Computed values

TaNb14Ru [P4/mmm] by r2SCAN meta-GGA => volume of the unit cell 282.7 Å³, number of atoms in the cell 16, volume per atom 17.67 Å³
HfZr2Ti6CN2 [Cm] by r2SCAN+D3(BJ)-ATM+SOC => volume of the unit cell 362.6 Å³, number of atoms in the cell 24
Na3GaS3 [P21/c] by HSE06 hybrid DFT => volume of the unit cell 637.8 Å³, number of atoms in the cell 28
Cd2HgZnSe4 [Pm] by r2SCAN meta-GGA => volume of the unit cell 219.5 Å³, number of atoms in the cell 8, volume per atom 27.44 Å³
YbOsF6 [Fm-3m] by r2SCAN meta-GGA => volume of the unit cell 581.4 Å³, number of formula units Z 4
CuAlTeSe [I212121] by r2SCAN+rVV10 => volume of the unit cell 386.1 Å³, number of atoms in the cell 16
In3BN3P [Cm] by PET-OMat-S (machine-learned potential) => volume of the unit cell (Z = 2) 250.0 Å³
Pt3Sn [P63/mmc] by revTPSS => volume of the unit cell 129.0 Å³, number of formula units Z 2, volume per atom 16.12 Å³
Y2ScInN4 [R-3m] by PET-OMAD-S (machine-learned potential) => volume of the unit cell (hexagonal axes) 312.8 Å³, number of formula units Z 3
FeTeO4 [Cmmm] by PET-OMat-S (machine-learned potential) (remark: not the ground state) => volume of the unit cell (Z = 2) 144.3 Å³
Zn8Ta7O24(NSO3) [Pm] by r2SCANh => volume of the unit cell (Z = 1) 576.4 Å³
KPd2Sb2 [I4/mmm] by r2SCAN meta-GGA => volume of the unit cell (Z = 4) 481.4 Å³